Simulation summary

crystal	symmetry	case	theory	static k value
trigonal Ba$_{2}$H$_{3}$Br	P-3m1	-	DFT (PBEsol)	10.8
ordered BaTe₀.₂₅Se₀.₂₅S₀.₅	P2/m, #10	-	r2SCAN and r2SCAN+rVV10	12.7
LiScZr2O6	R3	-	DFT (PBEsol)	24.1
rhombohedral copper niobium fluoride CuNbF$_{6}$	R-3	-	r2SCAN meta-GGA	10.9
monoclinic calcium zinc oxide Ca$_{3}$ZnO$_{4}$	Pm	-	r2SCAN meta-GGA	11.5
tetragonal gold gallium selenide AuGaSe$_{2}$	I-42m	-	r2SCAN meta-GGA	9.6
KBrCl2	P63/mmc	on the lattice of RbBrCl2	DFT (PBEsol)	7.0
monoclinic CuTi$_{2}$O$_{10}$P$_{2}$	P2$_{1}$/c	-	r2SCAN and HSE06	11.0
monoclinic AgMg$_{3}$C$_{4}$O$_{12}$	C2	-	r2SCAN and HSE06	8.3
monoclinic Cd$_{2}$Na$_{4}$Si$_{3}$O$_{10}$	C2/c	-	r2SCAN meta-GGA	6.3
BaTiOF4	Pbcm	-	HSE06 hybrid DFT	17.9
monoclinic barium niobium oxide Ba$_{2}$Nb$_{2}$O$_{7}$	C2/m	-3% [010] uniaxial strain	r2SCAN meta-GGA	8.0